formula & symmetry & theory & result \\
\hline
MoRh & #166 & GGA-PBE & cell volume V (hexagonal axes) 89.17 Å³; number of formula units Z 3 \\
BaBi2O4 & C2/m & rev-vdW-DF2 & cell volume V (Z = 4) 540.2 Å³; volume per atom 19.29 Å³ \\
La$_{5}$AuSe$_{4}$ & #71 & r2SCAN+rVV10 & unit cell volume 571.8 Å³; number of atoms in the cell 20; volume per atom 28.59 Å³ \\
W & Im-3m & PET-OMat-S (machine-learned potential) & cell volume (2 atoms) 32.34 Å³ \\
Sn$_{5}$ZnO$_{6}$ & #99 & rev-vdW-DF2 & conventional cell volume (Z = 1) 213.0 Å³; volume per atom 17.75 Å³ \\
Zn2Te3O8 & C2/c & r2SCANh & volume of the conventional unit cell 764.4 Å³; number of formula units Z 4; volume per atom 14.70 Å³ \\
Ga2S3 & Imm2 & SCAN+rVV10 & unit-cell volume 213.1 Å³; number of atoms in the cell 10; volume per atom 21.31 Å³ \\
IrAu$_{7}$ & #225 & r²SCAN & unit cell volume (32 atoms) 545.3 Å³ \\
Rh$_{2}$VAl & #225 & LDA & unit-cell volume 209.9 Å³; number of atoms in the cell 16; volume per atom 13.12 Å³ \\
Ca$_{2}$La$_{6}$CoRu & #225 & r²SCAN & unit cell volume (40 atoms) 1411 Å³ \\
BaCeI$_{2}$Br$_{2}$ & #15 & r2SCAN+U & unit cell volume (Z = 4) 921.6 Å³ \\
KPa$_{4}$Sb$_{5}$ & #166 & GGA-PBE & volume of the unit cell (hexagonal axes) 957.3 Å³; number of formula units Z 3; volume per atom 31.91 Å³ \\
AgCu$_{2}$Sn & #99 & HSE & conventional cell volume 66.20 Å³; number of formula units Z 1; volume per atom 16.55 Å³ \\
BaNiRuGe$_{2}$ & #22 & r²SCAN & volume of the unit cell (Z = 4) 416.2 Å³ \\
C$_{2}$H$_{3}$CuClN & #11 & HSE06+D3(BJ) & unit cell volume (Z = 2) 203.5 Å³ \\
Zr2NiRu & Pmc21 & MACE-MPA-0 (machine-learned potential) & unit cell volume (8 atoms) 140.1 Å³ \\
CaSiGeO5 & C2/c & MACE-MPA-0+D3(BJ) (machine-learned potential) & cell volume (Z = 4) 352.1 Å³ \\
Ba$_{12}$Sr$_{4}$Ca$_{7}$GeMo$_{8}$O$_{48}$ & #8 & HSE & volume of the conventional unit cell 2330 Å³; number of formula units Z 2 \\
Be2(NH3)B4N4F4 & P3 & r2SCAN+rVV10 & unit cell volume 180.7 Å³; number of formula units Z 1 \\
Hf$_{3}$Ru$_{2}$Pt & #123 & PET-OMat-S (machine-learned potential) & cell volume V 105.2 Å³; number of atoms in the cell 6 \\
Mn2RhGe & P4/mmm & r²SCAN & conventional cell volume (4 atoms) 56.28 Å³; volume per atom 14.07 Å³ \\
Mg$_{3}$CuAl$_{3}$Ge$_{2}$ & #189 & GGA-PBEsol & unit cell volume 155.3 Å³; number of formula units Z 1 \\
tetragonal WSi2 & I4/mmm & HSE & unit cell volume (6 atoms) 79.86 Å³ \\
BaSF & C2/m & SOGGA & cell volume (12 atoms) 259.7 Å³ \\